Task: estimate the DFT-PBEsol result for TaTiNbN3 (I4mm).
Answer: lowest zone-center optical phonon frequency (negative if imaginary) 107.2 cm-1

Q: What does PET-OMat-S (machine-learned potential) give for C6 Si5 Sn1 (P3m1)?
A: The lowest zone-center optical phonon frequency (negative if imaginary) is 95.88 cm-1.

Task: estimate the PET-OMAD-S (machine-learned potential) result for Al4 Cu1 Ir1 (I422).
Answer: lowest zone-center optical phonon frequency (negative if imaginary) 114.9 cm-1

Q: What does WC give for a 2D sheet of indium(II) selenide?
A: The lowest zone-center optical phonon frequency (negative if imaginary) is 34.65 cm-1.

Task: estimate the SevenNet-l3i5 (machine-learned potential) result for C1 N2 Nb1 Ti2 (I4mm).
Answer: lowest zone-center optical phonon frequency (negative if imaginary) 151.8 cm-1

Task: estimate the DFT-PBE result for cubic boron nitride (-4.5% (001) biaxial strain).
Answer: lowest zone-center optical phonon frequency (negative if imaginary) 1128 cm-1

Task: estimate the DFT (r2SCAN) result for Ru1 Ta2 W1 (P4/mmm).
Answer: lowest zone-center optical phonon frequency (negative if imaginary) 99.76 cm-1, 300 K lattice-scattering resistivity in the basal plane 11.14 μΩ cm, e-ph resistivity at 300 K (I ∥ c) 12.27 μΩ cm, total EPC strength λ 0.196 and electron mean free path λ (300 K) 20.51 nm

Q: What does DFT-PBE give for C3 Si2 Ti1 (I-4m2)?
A: The lowest zone-center optical phonon frequency (negative if imaginary) is 213.3 cm-1.

Task: estimate the PET-OMat-S (machine-learned potential) result for Li2InPb (P63/mmc).
Answer: lowest zone-center optical phonon frequency (negative if imaginary) -32.05 cm-1

Task: estimate the SevenNet-0 (machine-learned potential) result for Al2 Nb1 Ti1 (I-4m2).
Answer: lowest zone-center optical phonon frequency (negative if imaginary) 118.4 cm-1

Q: What does DFT-PBEsol give for cadmium metaarsenate (P-31m)?
A: The lowest zone-center optical phonon frequency (negative if imaginary) is 130.4 cm-1, the direction-averaged lattice contribution to the thermal conductivity at 300 K is 9.922 W/m-K, the κ<sub>ph</sub>(300 K) perpendicular to the c axis is 12.22 W/m-K, the c-axis κ<sub>lat</sub> at 300 K is 5.329 W/m-K and the κ<sub>l</sub>,avg (300 K, no isotope scattering) is 10.05 W/m-K.

Task: estimate the DFT (LDA) result for Heusler ScPd2Al (Fm-3m) (on the lattice of ScPd2Ga).
Answer: lowest zone-center optical phonon frequency (negative if imaginary) 105.7 cm-1

Task: estimate the DFT-PBEsol result for K2NiF4-type dibarium stannate (+1.6% [001] uniaxial strain).
Answer: lowest zone-center optical phonon frequency (negative if imaginary) 84.32 cm-1, direction-averaged lattice contribution to the thermal conductivity at 300 K 3.974 W/m-K, κ<sub>ph</sub>(300 K) perpendicular to the c axis 4.456 W/m-K, c-axis κ<sub>lat</sub> at 300 K 3.012 W/m-K and κ<sub>l</sub>,avg (300 K, no isotope scattering) 3.990 W/m-K

Q: What does SevenNet-0 (machine-learned potential) give for La2 O9 Sn3 Sr1 (P-3m1)?
A: The lowest zone-center optical phonon frequency (negative if imaginary) is -201.9 cm-1.

Task: estimate the DFT (r2SCAN) result for TiWAl2 (P4/mmm) (on the lattice of TiCuAl2).
Answer: lowest zone-center optical phonon frequency (negative if imaginary) 166.4 cm-1

Q: What does PET-OMat-S (machine-learned potential) give for copper(II) sulphide (P6<sub>3</sub>/mmc)?
A: The lowest zone-center optical phonon frequency (negative if imaginary) is 97.43 cm-1.

Task: estimate the DFT-PBE result for zinc-blende CdS (F-43m) (-3% biaxial strain in the (111) plane).
Answer: lowest zone-center optical phonon frequency (negative if imaginary) 228.4 cm-1

Task: estimate the DFT (r2SCAN) result for Al1 Bi1 O6 Sc2 (R3).
Answer: lowest zone-center optical phonon frequency (negative if imaginary) 113.5 cm-1

Q: What does AM05 give for wurtzite MgS (P63mc)?
A: The lowest zone-center optical phonon frequency (negative if imaginary) is 87.46 cm-1.

Q: What does DFT-PBEsol give for cubic boron monoarsenide (-2.4% (111) biaxial strain)?
A: The lowest zone-center optical phonon frequency (negative if imaginary) is 708.9 cm-1, the direction-averaged lattice contribution to the thermal conductivity at 300 K is 1201 W/m-K, the κ<sub>ph</sub>(300 K) perpendicular to the c axis is 1212 W/m-K, the c-axis κ<sub>lat</sub> at 300 K is 1177 W/m-K and the κ<sub>l</sub>,avg (300 K, no isotope scattering) is 1367 W/m-K.
Measurements on unstrained BAs (zincblende, F-43m) find a thermal conductivity of 1160 W/(m K) (single crystal, 298 K, natural boron, highest of many spots, time-domain thermoreflectance), a thermal conductivity of 11.4 W/(cm K) and a thermal conductivity of 1300 W/(m K) (single crystal, 298 K, nearly defect-free).

Task: estimate the DFT-PBEsol result for Ag1 Al1 Cu1 Ir1 (P3m1).
Answer: lowest zone-center optical phonon frequency (negative if imaginary) 63.41 cm-1, 300 K lattice-scattering resistivity in the basal plane 11.10 μΩ cm, e-ph resistivity at 300 K (I ∥ c) 10.89 μΩ cm, total EPC strength λ 0.333 and electron mean free path λ (300 K) 9.567 nm

Task: estimate the vdW-DF-cx result for perovskite potassium magnesium hydride.
Answer: lowest zone-center optical phonon frequency (negative if imaginary) 186.9 cm-1

Q: What does DFT-PBEsol give for ordered Hf<sub>0.25</sub>Zr<sub>0.25</sub>Ti<sub>0.5</sub>N (I-4m2)?
A: The lowest zone-center optical phonon frequency (negative if imaginary) is 148.6 cm-1, the 300 K lattice-scattering resistivity in the basal plane is 20.25 μΩ cm, the e-ph resistivity at 300 K (I ∥ c) is 21.82 μΩ cm, the total EPC strength λ is 0.832 and the electron mean free path λ (300 K) is 3.457 nm.

Q: What does DFT-PBEsol give for C1 Mo2 N2 Ti1 (P-6m2)?
A: The lowest zone-center optical phonon frequency (negative if imaginary) is 190.5 cm-1, the 300 K lattice-scattering resistivity in the basal plane is 19.59 μΩ cm, the e-ph resistivity at 300 K (I ∥ c) is 112.1 μΩ cm, the total EPC strength λ is 0.249 and the electron mean free path λ (300 K) is 9.125 nm.